With mBEEF, we obtain for SnIrTe$_{4}$ (space group #12) a theoretical band gap of 0.00 eV.
Calculations on a neutral Sc-on-Rh antisite (14-fold site) in ScRh4Ga3 (space group R-3m) (32-atom cell) with HSE06 hybrid DFT yield a density of states within about 0.4 eV of the Fermi level of 0.269 states/eV per atom.
Calculations on ZrSc$_{5}$N$_{6}$ (space group #12) with r2SCAN meta-GGA yield a unscreened plasma energy of free electrons of 4.31 eV, a least unscreened plasma energy over polarisations of 4.25 eV, a lowest plasmon of 1.53 eV, a width of clear window above plasmon of 0.94 eV, a sunlight absorbed by an opaque piece of 57 % and a daylight through a 10 nm film of 88 %.
With HSE06 hybrid DFT, we obtain for an O interstitial ($\mathrm{O_{i}}$) in MgTa$_{2}$O$_{6}$ (magnesium tantalate) (space group #60) a transition level above valence band (+1/0) of 1.49 eV, a transition level below conduction band (+1/0) of 4.27 eV, a transition level above valence band (0/-2) of 3.21 eV and a transition level below conduction band (0/-2) of 2.55 eV.
With rVV10, we obtain for ZrSe2I2 (space group C2/m) (+2% biaxial strain in the (001) plane) a volume of 33.8 Å³/atom.
With r2SCAN+rVV10, we obtain for a-As$_{28}$Se$_{72}$ (at.%) (remark: a learned potential made the glass; this method failed its lab check; its conductivities tend to be low) a Allen-Feldman thermal conductivity at 300 K of 0.141 W/(m K) and a thermal diffusivity at 300 K of 0.107 mm²/s.
With HSE06 + SOC, we obtain for mobile holes (h⁺) in CdTe (cadmium telluride) (space group #181) a Seebeck coefficient at 900 K (doping 1e+18 per cm³) of 543 μV/K, a Seebeck coefficient at 900 K (doping 1e+19 per cm³) of 402 μV/K, a Seebeck coefficient at 900 K (doping 1e+20 per cm³) of 209 μV/K and a Seebeck coefficient at 900 K (doping 1e+21 per cm³) of 67 μV/K.
With r2SCAN+rVV10, we obtain for RbNa2Sn2I7 (space group Imm2) an energy above hull of 36 meV/atom, a cohesive energy of 2.70 eV/atom, a density of 4.30 g/cm³ and a formation energy with spin-orbit coupling of -0.997 eV/atom.
Calculations on Pa$_{5}$LiS$_{8}$ (space group #5) with r2SCAN meta-GGA yield an energy of formation of -1.79 eV/atom.
With SevenNet-0 (machine-learned potential), we obtain for Ca2Cu3PdGe2P2 (space group C2) (+2.4% biaxial strain in the (001) plane, other dimensions held) an energy relative to the unstrained cell of 9.589 meV/atom and a mean in-plane stress, positive in tension of 3.582 GPa.
Calculations on Ti$_{3}$CrS$_{6}$ (space group #163) with HSE06 hybrid DFT yield a theoretical band gap of 0.20 eV.
With r2SCAN+U, we obtain for VSn$_{2}$TlF$_{8}$ (space group #2) a volume of 16.4 Å³/atom.
With r2SCAN meta-GGA, we obtain for BaLi$_{2}$Te$_{2}$ (space group #164) an energy of formation of -1.55 eV/atom.
With DFT-LDA, we obtain for a neutral Ga antisite on the Hf site ($\mathrm{Ga_{Hf}}$) in GaMn$_{3}$Hf$_{2}$ (space group #166) (pure-element reservoirs, 24-atom supercell) (remark: doubtful: it includes the strain energy of another functional's geometry) a defect formation energy of 1.00 eV.
Calculations on InCd$_{2}$AgSe$_{4}$ (space group #121) with r2SCAN+rVV10 yield a distance to the next valence band of 0.03 eV.
Calculations on CuGa$_{2}$O$_{4}$ (copper(II) gallate) (space group #141) with r2SCAN meta-GGA yield a mean electron mass of 3.30 m_e.